With PBE+D3, we obtain for orthorhombic BaHo₂ZnO₅ (#62) a heat of formation of -2.98 eV/atom.